DFT results

At the r2SCAN+rVV10 level, Ag3PSe4 (C2) shows a magnetization M of 0.00 Bohr magnetons per atom.
At the DFT-r2SCAN level, LaPt2In7 (I4/mmm, #139) shows a N(EF) with SOC of 0.32 per eV per atom.
According to DFT-r2SCAN, Y3Ir7B2 (R-3m, #166) has a magnetization M of 0.00 Bohr magnetons per atom.
According to r2SCAN+rVV10 with HSE06 band edges, Pm-3m BaZrO3(100) deposited on P4/nmm SnO(001) has a VBM of BaZrO3 relative to SnO of -2.24 eV and a CBM of BaZrO3 relative to SnO of 2.20 eV.
At the DFT-r2SCAN level, K2Pt(CN)4Br2 (P21/c) shows a shear modulus of elasticity of 8.0 GPa, a Young's modulus E of 20.2 GPa, a Poisson ratio of 0.27, a calculated density of 3.32 g cm⁻³, an inverse volume compressibility of 13.4 GPa and a universal anisotropy index A^U of 1.0.
At the DFT-r2SCAN level, HfZr5C3N3 (Cm) (-2.4% biaxial strain in the (001) plane) shows a volume of 12.1 Å^3/atom.
At the r2SCAN+rVV10 with HSE06 band edges level, N on Te's site in Te (R-3) (in the growth that favours it most) shows a formation energy E_f of the defect with charge +1 for a Fermi level at the top of the valence band of 3.89 eV, a formation energy E_f of the defect with charge 0 for a Fermi level at the top of the valence band of 3.80 eV and a formation energy E_f of the defect with charge -1 for a Fermi level at the top of the valence band of 3.80 eV.
According to DFT-r2SCAN, Pt4AgZn8 (Pmm2) has a density of states at the Fermi level of 0.24 per eV per atom.
At the DFT-HSE06 level, CuZnP2O7 (C2, #5) shows a magnetization M of 0.09 Bohr magnetons per atom.
At the r2SCAN+rVV10 level, vacancy-ordered double perovskite cesium tellurium chloride (Fm-3m, #225) shows a cv at 298 K of 0.356 J/g·K.
At the DFT-PBEsol level, Ti2Cu6B (Fm-3m, #225) (lattice fixed to that of Ti2Ir6B) shows a magnetization M of 0.25 Bohr magnetons per atom.
At the DFT-r2SCAN level, Sr2AgO2F (R-3m, #166) shows a hole eff. mass (ab plane) of 5.1 m₀.
According to r2SCAN+rVV10, TiNi4 (I4/m, #87) has a DOS within ~0.2 eV of EF of 1.231 states/eV per atom.
According to DFT-r2SCAN, MgSb2As2Te6I2 (C2221) (no spin) has a calculated lowest direct bandgap of 0.71 eV.
At the DFT-r2SCAN level, Y3Mg3Rh2Ag (P-62m, #189) shows a plasma frequency of 3.19 eV, a root-mean-square Fermi velocity of 3.67 ×10⁵ m/s, a ρ·λ of 20.5 ×10⁻¹⁶ Ω m², a smallest principal plasma frequency of 2.70 eV, a maximum plasma frequency of 3.99 eV and a ρλ product along the best axis of 12.0 ×10⁻¹⁶ Ω m².
According to DFT-r2SCAN, a C16 Zr2Ni(2 1 1) slab (I4/mcm, #140) (outermost layer Ni, subsurface Zr) has a vacuum work function of 3.91 eV.
According to DFT-r2SCAN, Bi2Ga4O9 (Pbam) has an elastic stiffness constant C44 of 68.4 GPa, an elastic stiffness constant C55 of 45.3 GPa and an elastic stiffness constant C66 of 77.3 GPa.
According to DFT-HSE06, TbCo2B2 (I4/mmm, #139) (remark: not the ground state) has a calculated bandgap energy of 0.00 eV.
At the DFT-r2SCAN level, Ni5AgGa4 (P4/mmm) shows a nearest-neighbour Ni–Ga distance of 2.42 Å and a nearest-neighbour Ni–Ag distance of 2.71 Å.
According to DFT-r2SCAN, Si0.82Ta0.12Y0.06O1.353N0.451 glass (remark: a learned potential made the glass) has an E_form of -2.383 eV atom⁻¹.
According to DFT-r2SCAN, Sr2ScRhO6 (Fm-3m, #225) has a reflection dip wavelength λ_dip of 510 nm and a reflectivity at the dip wavelength of 8 %.
According to DFT-r2SCAN, Ca3Ag4Al4 (I-43m) has a 4d orbital population per Ag atom (occupied states) of 9.8, a centroid of the occupied Ag 4d PDOS (EF = 0) of -5.71 eV, a 3p orbital population per Al atom (occupied states) of 2.9 and a centroid of the occupied Al 3p PDOS (EF = 0) of -2.93 eV.
At the r2SCAN+rVV10 level, PaHCl2 (P6_3/mmc, #194) shows a mean Bader effective charge QB of Pa of 2.02 e, a mean Bader effective charge QB of H of -0.60 e and a mean Bader effective charge QB of Cl of -0.71 e.
At the DFT-r2SCAN level, Gd2WO6 (P2_12_12_1, #19) shows an average atomic basin volume of gadolinium from Bader analysis of 14.5 Å3, an average atomic basin volume of tungsten from Bader analysis of 8.6 Å3 and an average atomic basin volume of oxygen from Bader analysis of 13.9 Å3.
According to r2SCAN+rVV10 shifted to the HSE06 gap, C5H15NO6P2 (P-1) has an energy at which direct absorption first reaches 1 per micrometre of 8.31 eV, a calculated absorption onset energy minus bandgap of 0.34 eV, an energy at which direct absorption first reaches 10 per micrometre of 8.69 eV, an α_direct at λ = 589 nm of 0.00 per μm and a theoretical maximum power conversion efficiency of a 0.5 μm thick solar cell from direct absorption of 0.0 %.
According to DFT-r2SCAN, Pt5Ge2 (C2/c, #15) has a shear modulus of elasticity of 54.9 GPa, a Young's modulus E of 150 GPa, a Poisson ratio of 0.37, a calculated density of 16.4 g cm⁻³, an inverse volume compressibility of 185 GPa and a universal anisotropy index A^U of 0.60.
At the DFT-HSE06 level, Si4S7O (P1, #1) shows a volume of 21.7 Å^3/atom.
At the evGW0@r2SCAN level, Mg2CdZnO4 (P-4m2) (at 2 GPa) shows a calculated bandgap energy of 3.49 eV.
At the DFT-r2SCAN level, YPt5Ge (P4/mmm, #123) shows an elastic stiffness constant C11 of 271 GPa, an elastic stiffness constant C12 of 172 GPa, an elastic stiffness constant C13 of 142 GPa, an elastic stiffness constant C33 of 287 GPa, an elastic stiffness constant C44 of 66.5 GPa and an elastic stiffness constant C66 of 111 GPa.
According to PET-MAD-S 1.6 (machine-learned potential), In6PBi2Sb3 (Cm, #8) has a volume of 34.3 Å^3/atom.
At the r2SCAN+SOC level, VMnRuGa (F-43m) shows a μ_orb of V (spins ∥ [1 −1 1]) of -0.012 Bohr magnetons and a μ_orb of V (spins ∥ [110]) of 0.001 Bohr magnetons.
According to DFT-r2SCAN, La2RuRh3As4 (P-4m2, #115) has a shear modulus of elasticity of 63.6 GPa, a Young's modulus E of 167 GPa, a Poisson ratio of 0.31, a calculated density of 8.85 g cm⁻³, an inverse volume compressibility of 147 GPa and a universal anisotropy index A^U of 0.06.